Nb4MnFe5Al2 (Amm2, no. 38) by PBEsol+DMFT → electronic heat capacity coefficient γ 183.2 mJ/(mol K²)
WMn2InB4 (Pmmm) by PBEsol+DMFT → electronic heat capacity coefficient γ 50.016 mJ/(mol K²)
Ba2CrO4 (I4/mmm, no. 139) by PBEsol+DMFT → electronic heat capacity coefficient γ 87.99 mJ/(mol K²)
TaFeN4 (P21212) by PBEsol+DMFT → electronic heat capacity coefficient γ 13.776 mJ/(mol K²)
IrCuO4 (Cmmm, no. 65) by PBEsol+DMFT → electronic heat capacity coefficient γ 4.650 mJ/(mol K²)
Ti6IrCo (I4/mmm), (100) surface, 6.4 Å film by PBEsol+DMFT → electronic heat capacity coefficient γ 34.848 mJ/(mol K²)
IrCo7Ni2 (1 0 0) (C2/m, no. 12), film thickness 6.2 Å by PBEsol+DMFT → electronic heat capacity coefficient γ 255.2 mJ/(mol K²)
RhAu2Zn4 (I4/mmm, no. 139) by PBEsol+DMFT → electronic heat capacity coefficient γ 5.278 mJ/(mol K²)
Co3NiRu4 (Im-3m, no. 229), fixed Co3NiMn4 cell by PBEsol+DMFT → electronic heat capacity coefficient γ 95.76 mJ/(mol K²)
Co2N (Pnnm, no. 58), +0.8% equibiaxial strain in (001) by PBEsol+DMFT → electronic heat capacity coefficient γ 14.850 mJ/(mol K²)
Co2Pd4Ni5 (C2/m) by PBEsol+DMFT → electronic heat capacity coefficient γ 308.9 mJ/(mol K²)
Ru2Ni3Cu2 (R3m, no. 160) by PBEsol+DMFT → electronic heat capacity coefficient γ 34.041 mJ/(mol K²)